CoFeNi₁₀Pd₄ (C2/m)
functional: SevenNet-0 (machine-learned potential)
volume of the conventional unit cell: 393.7 Å³
number of formula units Z: 2

Cd3ZnTe4 (P-4m2)
functional: GGA-PBEsol
volume of the unit cell: 260.6 Å³
number of formula units Z: 1

Ca₃Rh₄Sn₄Sr (I4mm)
functional: SevenNet-l3i5 (machine-learned potential)
volume of the unit cell: 606.8 Å³
number of formula units Z: 2

Ag
functional: optB86b-vdW
unit cell volume (4 atoms): 68.37 Å³